{"formula": "Y₃Cu₄Zn₄", "sg": "Immm", "xc": "r2SCAN", "unscreened plasma energy of free electrons [eV]": 4.26, "least unscreened plasma energy over polarisations [eV]": 3.79, "lowest plasmon [eV]": 13.14, "plasmonic quality −ε1/ε2 at 633 nm": 0.81, "sunlight absorbed by an opaque piece [%]": 31, "daylight through a 10 nm film [%]": 34}
{"formula": "W₂Ru₃Ga", "sg": "P4/mmm", "xc": "r2SCAN", "unscreened plasma energy of free electrons [eV]": 6.46, "least unscreened plasma energy over polarisations [eV]": 4.58, "sunlight absorbed by an opaque piece [%]": 38, "daylight through a 10 nm film [%]": 13, "width of hyperbolic range [eV]": 0.00, "mean interband ε2 from 800 to 2500 nm": 25}